Calculations on GeS2 (P4_2/nmc) with PBE+D3(BJ) yield a volume of the conventional unit cell of 131.2 Å³, a number of atoms in the cell of 6 and a volume per atom of 21.87 Å³.
With vdW-DF-cx, we obtain for LiPtF6 (R-3) a unit-cell volume (hexagonal axes, 24 atoms) of 294.4 Å³.
With MACE-MPA-0+D3(BJ) (machine-learned potential), we obtain for InB3N3P (Pmm2) a volume of the unit cell of 100.2 Å³, a number of formula units Z of 1 and a volume per atom of 12.52 Å³.
Calculations on Ni4Ga3Al (Im-3m) with DFT-PBEsol yield a unit cell volume (16 atoms) of 189.1 Å³.
With DFT-r2SCAN, we obtain for Ca3IrSn3 (C2/m) a volume of the conventional unit cell of 747.7 Å³, a number of atoms in the cell of 28 and a volume per atom of 26.71 Å³.
Calculations on sibirskite (CaHBO3) with DFT-PBE yield a volume of the conventional unit cell (24 atoms) of 262.9 Å³.
Calculations on Cd3PBrI2 (Pm) with DFT-PBEsol yield a cell volume V (7 atoms) of 239.7 Å³.
Calculations on Mn2CrSbO6 (R3) with r²SCAN+U+rVV10 yield a conventional cell volume (hexagonal axes) of 337.2 Å³, a number of formula units Z of 3 and a volume per atom of 11.24 Å³.
With HSEsol, we obtain for NaAlS2 (R-3m) a conventional cell volume (hexagonal axes, Z = 3) of 210.2 Å³.
Calculations on RbLiI2 (Immm) with vdW-DF yield a cell volume V (16 atoms) of 655.8 Å³.
With r²SCAN+U, we obtain for CaNi(CO3)2 (R-3) a unit-cell volume (hexagonal axes) of 315.6 Å³ and a number of atoms in the cell of 30.
With r²SCAN+D4, we obtain for GaAlS3 (P-3m1) a unit-cell volume of 199.7 Å³ and a number of atoms in the cell of 10.
With DFT-PBE, we obtain for SnGe2STe2 (Cm) a unit cell volume of 331.9 Å³, a number of formula units Z of 2 and a volume per atom of 27.66 Å³.
With DFT-PBEsol, we obtain for YRh2Ga2 (P4/nmm) a cell volume of 174.4 Å³ and a number of formula units Z of 2.
Calculations on K5AgS3 (P-62m) with SevenNet-l3i5 (machine-learned potential) yield a unit cell volume (9 atoms) of 309.1 Å³.
Calculations on Cd2SnSiAs4 (I-42m) with DFT-PBEsol yield a volume of the unit cell of 411.9 Å³, a number of atoms in the cell of 16 and a volume per atom of 25.75 Å³.
With DFT-PBE, we obtain for Zn3FeTe4 (P-43m) a unit cell volume (8 atoms) of 232.9 Å³.
With DFT-r2SCAN, we obtain for B2 FeRh (Pm-3m) a unit-cell volume of 26.80 Å³ and a number of formula units Z of 1.
Calculations on CsK3Cl8F4 (I4/mmm) with DFT-PBEsol yield a conventional cell volume of 817.9 Å³ and a number of atoms in the cell of 32.
Calculations on NaCrTe2 (P-3m1) with r²SCAN+rVV10 yield a cell volume V (4 atoms) of 103.5 Å³.
With EAM (force field), we obtain for MoPt3 (P6_3/mmc) a unit cell volume of 124.4 Å³, a number of atoms in the cell of 8 and a volume per atom of 15.55 Å³.
Calculations on α-NaAlO2 with PET-OMat-S (machine-learned potential) yield a conventional cell volume (hexagonal axes, Z = 3) of 117.2 Å³.
Calculations on Tb2V5Co6Ni6 (R-3m) with DFT-PBE yield a volume of the conventional unit cell (hexagonal axes) of 749.6 Å³ and a number of atoms in the cell of 57.
Calculations on Zr2Ru3Si (R-3m) with DFT-PBEsol yield a unit cell volume (hexagonal axes) of 282.0 Å³ and a number of atoms in the cell of 18.
With DFT-r2SCAN, we obtain for ScGaN2 (Pna2_1) a volume of the unit cell of 204.2 Å³, a number of formula units Z of 4 and a volume per atom of 12.76 Å³.
Calculations on HgIn2Se2 (R-3m) with mBEEF yield a cell volume V (hexagonal axes) of 531.5 Å³ and a number of atoms in the cell of 15.
With DFT (LDA), we obtain for Sr2CaTe3 (P-3m1) a volume of the unit cell of 199.3 Å³, a number of atoms in the cell of 6 and a volume per atom of 33.22 Å³.
With DFT-HSE06, we obtain for Ag2CdGeSeTe3 (Cm) a volume of the conventional unit cell of 494.0 Å³ and a number of formula units Z of 2.
Calculations on SrMgPd2Ga2 (P-3m1) with DFT-r2SCAN yield a unit cell volume (6 atoms) of 122.7 Å³ and a volume per atom of 20.45 Å³.
With r²SCAN+D3(BJ)-ATM, we obtain for LiLuSiCO6 (R3) a unit-cell volume (hexagonal axes, 30 atoms) of 338.6 Å³ and a volume per atom of 11.29 Å³.
Calculations on Ca2N2S (C2/c) with PET-OMat-S (machine-learned potential) yield a unit cell volume (20 atoms) of 354.5 Å³.
With DFT-HSE06, we obtain for CsBiOSe (P4/nmm) a volume of the unit cell of 257.0 Å³ and a number of formula units Z of 2.